With DFT-PBEsol, we obtain for ordered GeSe₀.₅Te₀.₅ (P4/mmm) a cell volume (4 atoms) of 94.36 Å³ and a volume per atom of 23.59 Å³.
Calculations on BCo₂Ni₄W₆ (Fd3̄m) with DFT-PBE yield a cell volume of 1314 Å³, a number of formula units Z of 8 and a volume per atom of 12.63 Å³.
Calculations on Hf3CN (R3m) with OFR2 yield a cell volume (hexagonal axes, 15 atoms) of 211.8 Å³.
Calculations on KO₃Pd₂ (R3̄m) with DFT-PBE yield a cell volume (hexagonal axes, Z = 6) of 619.9 Å³.
With DFT (r2SCAN), we obtain for GeHg₂P₄Si (I4̄) a cell volume of 348.2 Å³ and a number of formula units Z of 2.
Calculations on Ba₄IrSr (C2/m) with DFT (r2SCAN) yield a cell volume (24 atoms) of 1252 Å³.
With WC, we obtain for As₃GaIn₃N (Pmm2) a cell volume (Z = 1) of 188.1 Å³.
With DFT-PBEsol, we obtain for HfO₈Ti₂W (Cmm2) a cell volume of 267.2 Å³ and a number of atoms in the cell of 24.
Calculations on SrIn2O4 (Pnma) with hybrid DFT (HSE06) yield a cell volume (Z = 4) of 370.4 Å³.
With DFT-PBE, we obtain for Cs₄I₂Pt (Cmmm) a cell volume (Z = 2) of 936.3 Å³.
Calculations on AlCl₆CuHg (C2) with r2SCAN+D4 yield a cell volume (18 atoms) of 458.6 Å³ and a volume per atom of 25.48 Å³.
With MACE-MPA-0 (machine-learned potential), we obtain for YCuOSe (P4/nmm) a cell volume (Z = 2) of 135.7 Å³.
With DFT (r2SCAN), we obtain for Cd2ScPaO6 (R3) a cell volume (hexagonal axes) of 407.7 Å³ and a number of atoms in the cell of 30.
With DFT (r2SCAN), we obtain for CrNiP (P6̄2m) a cell volume (9 atoms) of 107.5 Å³.
Calculations on CuRaRh (Imma) with DFT-PBEsol yield a cell volume of 241.4 Å³ and a number of atoms in the cell of 12.
With Stillinger-Weber (force field), we obtain for S₅TeZn₆ (P3m1) a cell volume of 257.9 Å³, a number of formula units Z of 1 and a volume per atom of 21.49 Å³.
Calculations on NiPd (Pm3̄m) with PET-OMat-S (machine-learned potential) yield a cell volume of 26.33 Å³ and a number of atoms in the cell of 2.
With PET-OMat-S (machine-learned potential), we obtain for ordered Ba₀.₅Ca₀.₅AgAs (P3̄m1) a cell volume (6 atoms) of 152.7 Å³.
Calculations on AlCuPdZr (F4̄3m) with DFT (r2SCAN) yield a cell volume (16 atoms) of 252.9 Å³.
Calculations on O₈SnZr₃ (P4̄3m) with DFT (LDA) yield a cell volume of 130.5 Å³ and a number of formula units Z of 1.
With DFT-PBEsol, we obtain for GaIn2N3 (P3m1) a cell volume of 84.72 Å³ and a number of formula units Z of 1.
With rigid-ion Morse (force field), we obtain for O₄SnSr₂ (P4₂/ncm) (remark: doubtful) a cell volume of 420.7 Å³ and a number of formula units Z of 4.
Calculations on MoU₂ (Fmmm) with DFT (r2SCAN) yield a cell volume (12 atoms) of 226.1 Å³.
Calculations on Hf₃Sn₂Ta₃ (R32) with DFT (r2SCAN) yield a cell volume (hexagonal axes) of 481.7 Å³ and a number of atoms in the cell of 24.
Calculations on CN₄Si₂ (Aea2) with GFN1-xTB (tight binding) yield a cell volume of 400.9 Å³ and a number of formula units Z of 4.
With hybrid DFT (HSE06), we obtain for Mg₇O₄₀RhSn₁₅Tl (Pm) a cell volume of 833.9 Å³ and a number of formula units Z of 1.
With DFT (LDA), we obtain for Ca₂GeHg₂Si (P6̄m2) a cell volume of 132.6 Å³ and a number of formula units Z of 1.
With DFT (r2SCAN), we obtain for As₂In₅P₂Sb (Cm) a cell volume of 571.0 Å³ and a number of formula units Z of 2.
Calculations on F₆KNb (Fm3̄m) with DFT-PBEsol yield a cell volume of 754.2 Å³, a number of atoms in the cell of 32 and a volume per atom of 23.57 Å³.
Calculations on Al₆Ta₇ (R3̄m) with DFT (r2SCAN) yield a cell volume (hexagonal axes, 39 atoms) of 644.3 Å³.
Calculations on chalcopyrite As₂GeZn with optB86b-vdW yield a cell volume (Z = 4) of 365.9 Å³ and a volume per atom of 22.87 Å³.
Calculations on CdGeN₂ (R3̄m) with PET-OMAD-S (machine-learned potential) yield a cell volume (hexagonal axes) of 191.7 Å³, a number of atoms in the cell of 12 and a volume per atom of 15.97 Å³.